When SnNi$_6$Sc$_{12}$ in Im$\bar{3}$, No. 204 is calculated with DFT (r2SCAN) (remark: the magnetic order is undecided), the net magnetic moment is 1.46 μB per formula unit.

When Fe$_5$Mn in Cmmm, No. 65 is calculated with DFT (r2SCAN), the net magnetic moment is 17.0 μB per formula unit.

We ran DFT-PBE on Ga$_4$SiSe$_4$ in I$\bar{4}$, No. 82 and found that its net magnetic moment is 0.00 μB per formula unit.

When Co$_5$Gd$_2$Si$_8$ in P$\bar{3}$m1, No. 164 is calculated with PBE+U (remark: another spin order may be lower), the net magnetic moment is 12.39 μB per formula unit.

We ran r²SCAN+rVV10 on CdAgTlTe$_3$ in Cm, No. 8 and found that its net magnetic moment is 0.00 μB per formula unit.

We ran OFR2 on Ru$_2$USi$_2$ in I4/mmm, No. 139 (remark: not the ground state) and found that its net magnetic moment is 2.05 μB per formula unit.

We ran r²SCAN+U on IrMnLi$_4$O$_6$ in C2, No. 5 and found that its net magnetic moment is 0.00 μB per formula unit.

When FrRuF6 in R-3m is calculated with PBEsol+SOC (remark: other calculations of this phase find no net moment), the net magnetic moment is 2.98 μB per formula unit.

We ran optB86b-vdW on Bi$_2$Na$_4$Te in P4/mmm, No. 123 and found that its net magnetic moment is 0.00 μB per formula unit.

We ran hybrid DFT (HSE06) on SnTi$_2$O$_6$ in P$\bar{3}$1m, No. 162 and found that its net magnetic moment is 0.00 μB per formula unit.

We ran r²SCAN+rVV10 on SbAsS$_3$ in P2$_1$/c, No. 14 and found that its net magnetic moment is 0.00 μB per formula unit.

We ran DFT-PBEsol on CrKF$_3$ in Pm$\bar{3}$m, No. 221 and found that its net magnetic moment is 4.0 μB per formula unit.